DFT results

| Crystal | Space group | Theory | Unscreened plasma frequency [eV] | Root mean square (RMS) electron velocity on the Fermi surface [×10⁵ m/s] | ρ0 × λ [×10⁻¹⁶ Ω m²] | Smallest intraband plasma frequency [eV] | Drude plasma energy (maximum over directions) [eV] | ρ0λ along the best axis [×10⁻¹⁶ Ω m²] |
|---|---|---|---|---|---|---|---|---|
| strontium yttrium telluride SrYTe2 | R-3m, #166 | r²SCAN+rVV10 | 3.90 | 6.63 | 22.1 | 3.25 | 4.19 | 19.3 |